Simulation summary

DFT-r2SCAN predicts that Ba<sub>2</sub>AgZn<sub>4</sub>Ge<sub>3</sub> (P-4m2, tetragonal) has an ε<sub>2</sub> at 3 eV excluding the intraband (Drude) term of 16 and an ε<sub>2</sub> at 5 eV excluding the intraband (Drude) term of 6.2.

DFT-r2SCAN predicts that Sr<sub>2</sub>CdZn<sub>4</sub>Sn<sub>3</sub> (P-4m2, tetragonal) has an ε<sub>2</sub> at 3 eV excluding the intraband (Drude) term of 20 and an ε<sub>2</sub> at 5 eV excluding the intraband (Drude) term of 4.8.

r2SCAN+rVV10 gives SrRhBi (P21/c) an ε<sub>2</sub> at 0.5 eV excluding the intraband (Drude) term of 22, an ε<sub>2</sub> at 0.75 eV excluding the intraband (Drude) term of 30, an ε<sub>2</sub> at 1 eV excluding the intraband (Drude) term of 31, an ε<sub>2</sub> at 1.25 eV excluding the intraband (Drude) term of 23, an ε<sub>2</sub> at 1.5 eV excluding the intraband (Drude) term of 21 and an ε<sub>2</sub> at 2 eV excluding the intraband (Drude) term of 15.

r2SCAN+rVV10 gives Y<sub>4</sub>Bi<sub>2</sub>AsS (P2/m, monoclinic) an ε<sub>2</sub> at 3 eV excluding the intraband (Drude) term of 12 and an ε<sub>2</sub> at 5 eV excluding the intraband (Drude) term of 9.0.

DFT-r2SCAN predicts that Ca<sub>5</sub>MgZn<sub>4</sub> (P4/mmm, tetragonal) has an ε<sub>2</sub> at 3 eV excluding the intraband (Drude) term of 5.3 and an ε<sub>2</sub> at 5 eV excluding the intraband (Drude) term of 3.3.

DFT-r2SCAN predicts that Au4Zn2In (R-3m) has an ε<sub>2</sub> at 0.5 eV excluding the intraband (Drude) term of 93, an ε<sub>2</sub> at 0.75 eV excluding the intraband (Drude) term of 64, an ε<sub>2</sub> at 1 eV excluding the intraband (Drude) term of 57, an ε<sub>2</sub> at 1.25 eV excluding the intraband (Drude) term of 32, an ε<sub>2</sub> at 1.5 eV excluding the intraband (Drude) term of 26 and an ε<sub>2</sub> at 2 eV excluding the intraband (Drude) term of 11.

DFT-r2SCAN predicts that Sc6MgSn (P4/mmm) has an ε<sub>2</sub> at 3 eV excluding the intraband (Drude) term of 9.8 and an ε<sub>2</sub> at 5 eV excluding the intraband (Drude) term of 7.8.

DFT-r2SCAN predicts that La<sub>2</sub>Cu<sub>15</sub>Ag<sub>2</sub> (R-3m, rhombohedral) has an ε<sub>2</sub> at 0.5 eV excluding the intraband (Drude) term of 147, an ε<sub>2</sub> at 0.75 eV excluding the intraband (Drude) term of 87, an ε<sub>2</sub> at 1 eV excluding the intraband (Drude) term of 55, an ε<sub>2</sub> at 1.25 eV excluding the intraband (Drude) term of 33, an ε<sub>2</sub> at 1.5 eV excluding the intraband (Drude) term of 18 and an ε<sub>2</sub> at 2 eV excluding the intraband (Drude) term of 11.

DFT-r2SCAN gives MoRu4Ga3 (I4/mmm) an ε<sub>2</sub> at 0.5 eV excluding the intraband (Drude) term of 9.2, an ε<sub>2</sub> at 0.75 eV excluding the intraband (Drude) term of 7.8, an ε<sub>2</sub> at 1 eV excluding the intraband (Drude) term of 18, an ε<sub>2</sub> at 1.25 eV excluding the intraband (Drude) term of 29, an ε<sub>2</sub> at 1.5 eV excluding the intraband (Drude) term of 27 and an ε<sub>2</sub> at 2 eV excluding the intraband (Drude) term of 26.

DFT-r2SCAN gives Ag<sub>12</sub>Al<sub>3</sub>Sn (P4/mmm, tetragonal) an ε<sub>2</sub> at 0.5 eV excluding the intraband (Drude) term of 55, an ε<sub>2</sub> at 0.75 eV excluding the intraband (Drude) term of 35, an ε<sub>2</sub> at 1 eV excluding the intraband (Drude) term of 22, an ε<sub>2</sub> at 1.25 eV excluding the intraband (Drude) term of 17, an ε<sub>2</sub> at 1.5 eV excluding the intraband (Drude) term of 12 and an ε<sub>2</sub> at 2 eV excluding the intraband (Drude) term of 8.1.

DFT-r2SCAN predicts that ErAl<sub>2</sub>Ge<sub>2</sub> (P-3m1, trigonal) has an ε<sub>2</sub> at 0.5 eV excluding the intraband (Drude) term of 12, an ε<sub>2</sub> at 0.75 eV excluding the intraband (Drude) term of 16, an ε<sub>2</sub> at 1 eV excluding the intraband (Drude) term of 22, an ε<sub>2</sub> at 1.25 eV excluding the intraband (Drude) term of 13, an ε<sub>2</sub> at 1.5 eV excluding the intraband (Drude) term of 13 and an ε<sub>2</sub> at 2 eV excluding the intraband (Drude) term of 14.

DFT-r2SCAN gives LaPd<sub>4</sub>Cu<sub>2</sub>Al (R-3m, rhombohedral) an ε<sub>2</sub> at 3 eV excluding the intraband (Drude) term of 11 and an ε<sub>2</sub> at 5 eV excluding the intraband (Drude) term of 5.5.